Computed values

monoclinic Al6Ag5 (space group C2/m, no. 12) by r2SCAN with the coupling to phonons => Sommerfeld coefficient γ (r2SCAN, SOC-corrected where applicable) 10.53 mJ/(mol K²)
Tl2PbMgO6 (space group R3) by r2SCAN meta-GGA => n(Tl 6s) per atom summed over filled states 0.8, centre of gravity of the occupied Tl 6s states with respect to the top of the valence band -4.91 eV, n(Tl 6p) per atom summed over filled states 0.7, centre of gravity of the occupied Tl 6p states with respect to the top of the valence band -2.47 eV, n(Pb 6s) per atom summed over filled states 0.9, centre of gravity of the occupied Pb 6s states with respect to the top of the valence band -6.59 eV
rhombohedral ordered Sc0.6Al0.4N (space group R-3m, no. 166), +1% biaxial strain in the (0001) plane by DFT (PBEsol) => minimum optical phonon frequency ω_min at the Γ point (imaginary modes negative) 119.5 cm-1
ZrZnGe2 (space group P4/nmm) by r2SCAN meta-GGA => orbital-resolved DOS at E_F for Zr 4d (eV⁻¹ per Zr atom) 0.21, orbital-resolved DOS at E_F for Zn 3d (eV⁻¹ per Zn atom) 0.005, orbital-resolved DOS at E_F for Ge 4s (eV⁻¹ per Ge atom) 0.020, orbital-resolved DOS at E_F for Ge 4p (eV⁻¹ per Ge atom) 0.12
CuMnCr4Se8 (space group F-43m), at 600 K by r2SCAN meta-GGA => cubic force at classical thermal amplitudes (% of harmonic) 26, percent 4-phonon contribution to τ⁻¹ of heat-carrying phonons 12, coherence contribution to lattice thermal conductivity in percent 5
orthorhombic NiLi2Cl5 (space group Cmcm, no. 63) by r2SCAN+U+rVV10 shifted to the HSE06 gap => n (E ∥ a, λ = 589 nm) 1.87, real part of the refractive index for E ∥ b at 589 nm 1.91, c-axis refractive index at 589 nm 2.03
CaPt2Cu3 (space group P6/mmm) by r2SCAN meta-GGA => principal EFG component V_zz at the Ca site 5.34 ×10²¹ V/m², quadrupole asymmetry parameter for calcium 0.00, Ca quadrupolar coupling constant C_Q (absolute value) 5.27 MHz, highest pure quadrupole resonance frequency of calcium 1.13 MHz, principal EFG component V_zz at the Cu site 4.94 ×10²¹ V/m², quadrupole asymmetry parameter for copper 0.10
tetragonal GaRh4La2Sb3 (space group P-4m2, no. 115) by r2SCAN meta-GGA => log-log slope of magnetic moment versus volume 5.47, bulk modulus (K) 123 GPa